InF3 [R-3c], electrons; r2SCAN + spin-orbit coupling; 600 K Seebeck coefficient when doped to 1e+18 carriers per cubic centimeter: -495 uV/K; 600 K Seebeck coefficient when doped to 1e+19 carriers per cubic centimeter: -299 uV/K; 600 K Seebeck coefficient when doped to 1e+20 carriers per cubic centimeter: -125 uV/K
Hf$_{3}$MgN [Cmcm]; DFT-PBEsol; Debye temperature Θ$_{D}$ from the average sound velocity: 331.8 K
LaBaB$_{12}$ [Fm$\bar{3}$m]; DFT-r2SCAN (remark: metallic, and in good metals electrons carry most of the heat); Pugh's ductility index (B/G): 1.16; longitudinal wave velocity: 8.90 km/s; S-wave velocity V$_{S}$: 5.64 km/s; mean sound velocity v$_{m}$: 6.20 km/s; Debye temperature (Θ$_{D}$): 840 K; lower limit of lattice thermal conductivity: 2.3 W/mK
BeSiO$_{3}$ [Ibam], temperature: 300; DFT-r2SCAN; κ$_{L}$ along c at 300 K (r2SCAN-BTE): 30.25 W/mK
MgAg4Zn2Ga2 [C2/m]; DFT-r2SCAN; formation energy from the elements: -0.03 eV/atom
HfPdSr$_{2}$O$_{6}$ [Fm$\bar{3}$m]; DFT-r2SCAN; Pugh's ductility index (B/G): 1.74; longitudinal wave velocity: 6.60 km/s; S-wave velocity V$_{S}$: 3.76 km/s; mean sound velocity v$_{m}$: 4.18 km/s; Debye temperature (Θ$_{D}$): 531 K; lower limit of lattice thermal conductivity: 1.4 W/mK
Tc$_{2}$Sc [P6$_{3}$/mmc]; anisotropic Eliashberg theory in r2SCAN; anisotropic Migdal–Eliashberg critical temperature T$_{c}$ calculated with r²SCAN: 13.0 K
CaNi$_{3}$C$_{4}$O$_{12}$ [R32]; r2SCAN+U; F$_{vib}$(50 K): 106 meV atom⁻¹; F$_{vib}$(100 K): 105 meV atom⁻¹; F$_{vib}$(200 K): 97 meV atom⁻¹; F$_{vib}$(298 K): 84 meV atom⁻¹; F$_{vib}$(600 K): 14 meV atom⁻¹; F$_{vib}$(1000 K): -127 meV atom⁻¹
PuK$_{3}$Rb$_{3}$I$_{8}$ [R$\bar{3}$m]; r2SCAN+U; Rb 4p electron count per atom (filled states): 6.0; centre of gravity of the occupied Rb 4p states with respect to the top of the valence band: -13.03 eV; K 3p electron count per atom (filled states): 6.0; centre of gravity of the occupied K 3p states with respect to the top of the valence band: -15.88 eV; Pu 6d electron count per atom (filled states): 1.4; Pu 5f electron count per atom (filled states): 6.0
Zn2Y6Ga3Si [I4mm], on the lattice of Mg2Y6Ga3Si; DFT-r2SCAN (remark: without LO-TO splitting); top zone-centre optical mode: 219 cm-1
GaCaAs [Cmcm]; DFT-r2SCAN; average net Bader charge per Ca atom: 1.41 e; average net Bader charge per Ga atom: 0.11 e; average net Bader charge per As atom: -1.53 e
Ga$_{3}$Fe$_{3}$Mn$_{2}$ [Pmmm], neutral Fe vacancy (site 2 of 3), cell size N$_{atoms}$ = 32; r2SCAN+rVV10; D(E) averaged from about 0.4 eV below to about 0.4 eV above E$_{F}$: 0.532 states/eV per atom; spin polarisation near the Fermi level: -25.39 %; highest spin magnetic moment among all atomic sites: 3.371 μ_B